Mn<sub>5</sub>H<sub>2</sub>F<sub>8</sub> in C2/m by r2SCAN+U → shear modulus μ 19 GPa, modulus of elasticity in tension 51 GPa
MoNiP in P-62m by r2SCAN → magnetic moment 0.0 μ_B/atom
V<sub>6</sub>FeCo in Pm-3 by r2SCAN → interband ε<sub>2</sub> at 0.5 eV 95, interband ε<sub>2</sub> at 0.75 eV 88, interband ε<sub>2</sub> at 1 eV 69, interband ε<sub>2</sub> at 1.25 eV 65, interband ε<sub>2</sub> at 1.5 eV 60, interband ε<sub>2</sub> at 2 eV 39
6H-silicon carbide, +3% biaxial strain in the (11-20) plane by DD-RSH-CAM → calculated direct band gap 4.179 eV [lab value: unstrained SiC (cubic, F-43m): smallest direct gap 6.0 eV (300 K)]
Mn3C in Cmcm by r2SCAN → Mn 3d orbital occupancy per atom 5.6, Mn 3d-band center vs. E<sub>F</sub> (occupied states) -2.86 eV, C 2p orbital occupancy per atom 3.6, C 2p-band center vs. E<sub>F</sub> (occupied states) -5.00 eV
TlNiUS<sub>3</sub> in Cmcm by r2SCAN → main component V<sub>zz</sub> of the EFG tensor at Tl 2.54 ×10²¹ V/m², quadrupole asymmetry parameter for thallium 0.88, main component V<sub>zz</sub> of the EFG tensor at Ni -4.63 ×10²¹ V/m², quadrupole asymmetry parameter for nickel 0.65, Ni quadrupolar coupling constant C<sub>Q</sub> (absolute value) 18.1 MHz, highest ν<sub>NQR</sub>(Ni) 9.68 MHz
KIn<sub>3</sub>Sb<sub>2</sub>Te<sub>2</sub> in P-4m2 by SCAN+rVV10 (remark: doubtful: the gap is so narrow that the bands may be inverted) → hole effective mass (harmonic mean over directions) 0.413 m_e
WAlO4 in Cmmm by r2SCAN-L → DOS near E<sub>F</sub> (about ±0.2 eV) 0.173 states/eV per atom
ScTaIr6 in P4/mmm by r2SCAN → C11 457 GPa, C12 227 GPa, C13 223 GPa, C33 450 GPa, C44 223 GPa, C66 231 GPa
CaLaY<sub>2</sub>Te<sub>4</sub> in P2/m by r2SCAN+rVV10 → ħω_p 4.02 eV, root-mean-square Fermi velocity 6.20 ×10⁵ m/s, product of resistivity and mean free path 20.0 ×10⁻¹⁶ Ω m², lowest Drude plasma frequency 3.81 eV, maximum plasma frequency 4.27 eV, resistivity scaling figure of merit ρλ for the best axis 18.1 ×10⁻¹⁶ Ω m²
dinickel boride in C2/m by r2SCAN → C11 360 GPa, C12 240 GPa, C13 175 GPa, C22 325 GPa, C23 213 GPa, C33 365 GPa
LaNb<sub>7</sub>O<sub>12</sub> in P2<sub>1</sub>/c by r2SCAN → B/G 1.89, longitudinal elastic wave velocity (v<sub>l</sub>) 6.87 km s⁻¹, shear sound velocity 3.83 km s⁻¹, average acoustic velocity 4.26 km s⁻¹, Debye temperature θ<sub>D</sub> 547 K, minimum lattice contribution to the thermal conductivity 1.5 W/(m·K)
ordered Hg<sub>0.125</sub>Cd<sub>0.875</sub>Te in F-43m, Te on the Cd site, site 24g at 0.0 0.25 0.25 by r2SCAN+rVV10 with HSE06 band edges (remark: further charges may be stable) → no. of unpaired electrons for defect charge +2 0.00, no. of unpaired electrons for defect charge +1 1, no. of unpaired electrons for defect charge 0 0.00
ordered Mg<sub>0.2</sub>Zn<sub>0.8</sub>O in R-3m by mBEEF (remark: doubtful: it includes the strain energy of another functional's geometry) → ΔH<sub>f</sub> -1.8 eV per atom
AcFeCoSi2 in I-4m2 by r2SCAN → total DOS at the Fermi energy calculated with SOC 0.54 per eV per atom
Bi<sub>2</sub>OS<sub>2</sub> in P4/nmm, S-site vacancy, site 2c at 0.25 0.25 0.81, in the growth that favours it most by r2SCAN+rVV10 with HSE06 band edges → formation energy at the VBM for charge state +2 -1.05 eV, formation energy at the VBM for charge state 0 1.22 eV